Simulation summary

Cs2ZrF6 [P-3m1] was studied in r2SCAN, where its rms displacement at 298 K (Cs, c) equals 0.152 Å, its rms displacement at 298 K (Cs, perpendicular to c) equals 0.141 Å, its rms displacement at 298 K (Zr, c) equals 0.128 Å, its rms displacement at 298 K (Zr, perpendicular to c) equals 0.114 Å, its rms displacement at 298 K (F, c) equals 0.177 Å and its rms displacement at 298 K (F, perpendicular to c) equals 0.170 Å.